Computed values

- tetragonal zirconium cobalt arsenide (ZrCoAs2) in P4/nmm, #129: DFT-r2SCAN formation enthalpy -0.72 eV/atom
- Ca2Ga3Al in Cm: BLYP electronic density of states near the Fermi level (within about 0.2 eV) 0.333 states/eV per atom
- monoclinic strontium ytterbium fluoride (SrYbF5) in C2/c, #15: DFT-r2SCAN energy above the convex hull 0.0 meV per atom, cohesive energy per atom 5.37 eV/atom, calculated density 6.35 g cm⁻³, formation energy with SOC -4.216 eV/atom
- C14H15N3 in P-1: r2SCAN+rVV10 computed E_g 1.23 eV